At the r²SCAN level, B₆Ca₃Ir₈ (space group Fmmm, No. 69) shows a mean interband ε2 from 800 to 2500 nm of 23. At the r²SCAN level, BeIn2GeSb4 (space group I-4) shows a bulk modulus of 50 GPa. According to GGA-PBEsol, NbMo3 (space group Immm) has a phonon-limited resistivity at 300 K of 5 μΩ cm. At the r²SCAN level, Mo₄TaW₃ (space group Immm, No. 71) shows a formation energy of -0.1 eV/atom. According to r²SCAN+rVV10, Ge₂RhSe₂Te₂ (space group C2/m, No. 12) has an elastic constant (C11) of 131 GPa, an elastic constant (C12) of 29.3 GPa, an elastic constant (C13) of 29.7 GPa, an elastic constant (C22) of 112 GPa, an elastic constant (C23) of 32.3 GPa and an elastic constant (C33) of 44.3 GPa. According to PET-OMat-S (machine-learned potential), Al₂NbNi (space group P4/mmm, No. 123) has a shear modulus (Hill average) of 82.90 GPa, a Young's modulus (Hill average) of 208.8 GPa, an elastic constant C11 of 229.7 GPa, an elastic constant C12 of 103.6 GPa, an elastic constant C13 of 100.5 GPa and an elastic constant C33 of 234.2 GPa. Experimentally, Cu2S3Si (phase not stated) has a band gap of 2.56 eV. According to HSE, Cu₂S₃Si (space group Cm, No. 8) has a calculated widest gap near the Fermi level of 2.411 eV and a calculated gap between filled and empty levels of 2.411 eV. According to PBEsol+DMFT, Ti3Ag4 (space group I4/mmm) has a calculated band gap of 0.0 eV. At the r²SCAN level, face-centered cubic Pt (temperature: 600 K) (remark: metallic, and in good metals electrons carry most of the heat; by r2SCAN, their part is 79 W/(m K) at 300 K; the lattice part leaves out scattering by electrons, so may be too high) shows a lattice thermal conductivity of 4.3 W/(m K), an isotopically pure lattice thermal conductivity of 4.3 W/(m K), a lattice thermal conductivity in 100 nm grains of 3.7 W/(m K), a lattice thermal diffusivity of 1.6 mm²/s, an isochoric heat capacity of 2.69 MJ/(m³ K) and a heat capacity weighted anharmonic linewidth percent of frequency of 4.4. At the r²SCAN with HSE06 band edges level, a V_H center in tetragonal BH₄K shows an emission width at 300 K (electron capture at charge +1) of 0.63 eV. At the r²SCAN+rVV10 level, C8H17B10NO (space group P21) shows an elastic constant (C11) of 18.7 GPa, an elastic constant (C12) of 9.1 GPa, an elastic constant (C13) of 4.9 GPa, an elastic constant (C22) of 14.6 GPa, an elastic constant (C23) of 9.9 GPa and an elastic constant (C33) of 15.6 GPa. At the r²SCAN+rVV10 with HSE06 band edges level, In2Se3-tet on GaTe (remark: this method failed a lab check: barrier for holes) shows a hole barrier from the lower sheet into the upper of -0.193 eV. According to SevenNet-l3i5 (machine-learned potential), Cu₅Si (space group P-62m, No. 189) has a lowest optical phonon at the zone centre (negative if imaginary) of 101.1 cm⁻¹. At the r²SCAN+rVV10 level, CaAg2F12 (space group P-4m2) shows a nearest neighbours (Ag–F) of 1.87 Å and a nearest neighbours (Ca–F) of 2.46 Å. At the r²SCAN level, La₅NSi₃ (space group I4/mcm, No. 140) shows a bulk modulus of 54 GPa. At the r²SCAN level, HfN₄Ti₃ (space group Pm-3m, No. 221) shows a rms displacement along one axis at 0 K (Hf) of 0.025 Å, a rms displacement along one axis at 0 K (Ti) of 0.041 Å and a rms displacement along one axis at 0 K (N) of 0.050 Å. At the r²SCAN level, Sc3AlN (space group Cmmm) shows a states at the Fermi level per eV per atom of its element (Sc 3d) of 0.75, a states at the Fermi level per eV per atom of its element (Al 3p) of 0.22 and a states at the Fermi level per eV per atom of its element (N 2p) of 0.028. According to HSE, TiAuB (space group Cmcm) has a formation energy of -0.7 eV/atom. As measured, CuGaTe2 (I-42d) has a band gap of 1.24 eV (chalcopyrite). According to GGA-PBE, chalcopyrite CuGaTe₂ has a calculated band gap of 0.2 eV. At the r²SCAN level, AlB3N3P (space group R3m) shows a density of states within about 0.2 eV of the Fermi level of 0.065 states/eV per atom. According to r²SCAN+rVV10 with HSE06 band edges, 1L-HfSSe/1L-SnS has an electron barrier from the lower sheet into the upper of -1.612 eV. According to PBEsol+DMFT, CdMn₂Ti (space group P4/mmm, No. 123) has a largest lasting moment of a d shell in the paramagnet of 2.264 μB and a largest instantaneous moment of a d shell of 2.836 μB. According to r²SCAN, Co₂RuY₂ (space group C2/c, No. 15) has an elastic constant (C46) of 11.1 GPa. At the HSE level, AuInIrZr (space group F-43m, No. 216) shows a bulk modulus of 170 GPa. At the rev-vdW-DF2 level, Ga₂S₂Se₃Zn₂ (space group P-3m1, No. 164) shows a mean electron effective mass of 0.10 m_e. According to r²SCAN+U, GeMn₂O₄ (space group Imma, No. 74) has an electron density of states mass of 0.22 m_e, an effective density of conduction states at 300 K of 2.7e+18 per cm³, a distance to the next conduction band of its spin of 2.01 eV, a distance to the conduction bottom of the other spin of 0.11 eV, a hole mass of 2.3 m_e and a hole density of states mass of 4.4 m_e. At the r²SCAN+U, with HSE06's ε∞ level, CrGe₂Li₆Mg₃O₁₂ (space group P1, No. 1) shows a largest coupling of a longitudinal thickness vibration of 15.1 %, a largest longitudinal piezoelectric voltage coefficient of 180.7 mV m/N, a largest harvesting figure e31,f²/ε of 13.6 GPa and a largest coupling of a shear thickness vibration of 17.9 %. At the RPA+ on HSE06's orbitals level, interstitial Hf (Hfᵢ) diffusion in AsGa (zinc-blende, doubly positive, unpaired electrons: 2) (remark: The search reached its limit of time before it had tried every likely hop, so a lower path is likelier than usual; If the spin changes on the way, to 0 unpaired electrons, the barrier in r2SCAN could be as low as 0.98 eV; If the spin changes on the way, to 0 unpaired electrons, the barrier in HSE06 could be as low as 1.01 eV) shows a migration barrier (in all three dimensions) of 1.73 eV. According to r²SCANh, Na3As (space group Fm-3m) has a calculated band gap of 1.2 eV. According to r²SCAN, a dilute Co solute in perovskite SrIrO3 (space group Pnma) (remark: it replaces Ir; with a chemical potential of 0.0 eV for the replaced atom) has a heat of solution from its element of -1.75 eV. According to r²SCAN with HSE06 band edges, a P_In center in AlIn₃P₄ (space group P-43m, No. 215) (optimal growth conditions for forming the defect) has a formation energy with Fermi level at valence band top (charge +2) of -0.22 eV, a formation energy with Fermi level at valence band top (charge +1) of 0.83 eV, a formation energy with Fermi level at valence band top (charge 0) of 2.12 eV, a formation energy with Fermi level at valence band top (charge -1) of 3.91 eV and a formation energy with Fermi level at valence band top (charge -2) of 6.10 eV. At the r²SCAN level, AlB2-type NbB2 (space group P6/mmm) shows a mean surface energy of the equilibrium shape of 1.807 J/m², a share of the equilibrium shape on its main form of face of 100 %, a flatness of the equilibrium shape of 1.04, an elongation of the equilibrium shape of 1, a sphericity of the equilibrium shape of 0.88 and a formation energy of a 5 nm particle of -0.612 eV per atom.